DFT results

Sc2Ni2Ga (space group Cmmm) | DFT-r2SCAN | E_f -0.56 eV atom⁻¹
MgAu2SiS2TeSe (space group Cc, no. 9) | MS2 (remark: doubtful: it includes the strain energy of another functional's geometry) | E_f -0.22 eV atom⁻¹
ZnAlAsSe (space group Pmn2_1, no. 31) | r2SCAN+rVV10 | E_f -0.72 eV atom⁻¹
IrCuGaAl (space group Cmme) | DFT-HSE06 (remark: doubtful: it includes the strain energy of another functional's geometry) | E_f -0.65 eV atom⁻¹
Sr2Cu2TeSeF2 (space group P4mm, no. 99) | DFT-r2SCAN | E_f -2.18 eV atom⁻¹
Nb5Co4Ge (niobium cobalt germanide) (space group C2/m, no. 12) | DFT-r2SCAN | E_f -0.19 eV atom⁻¹
Eu2Ge (space group Pnma) | DFT-r2SCAN | E_f -0.70 eV atom⁻¹
Pt2CuIn (space group P4/mmm) | MS1 | E_f -0.38 eV atom⁻¹
MgZn2Cl6 (magnesium zinc chloride) (space group C2/m, no. 12) | rVV10 | E_f -1.55 eV atom⁻¹
ZrNiAl5 (space group P4/mmm) | DFT-r2SCAN | E_f -0.51 eV atom⁻¹
intermetallic Zr2Ni2Li (space group P4/mbm, no. 127) | SevenNet-l3i5 (machine-learned potential) | E_f -0.30 eV atom⁻¹
BiMoO4 (bismuth molybdenum oxide) (space group P-1, no. 2) | DFT-r2SCAN | E_f -1.75 eV atom⁻¹
NbMoN (niobium molybdenum nitride) (space group P4/nmm, no. 129) | DFT-PBEsol | E_f -0.93 eV atom⁻¹
intermetallic Y3Ru2Zn (space group P4/mmm, no. 123) | DFT-r2SCAN | E_f -0.37 eV atom⁻¹
intermetallic LaScIn (space group P4/nmm, no. 129) | DFT-r2SCAN | E_f -0.45 eV atom⁻¹
intermetallic MgNbIrZn (space group F-43m, no. 216) | r2SCAN+rVV10 | E_f -0.40 eV atom⁻¹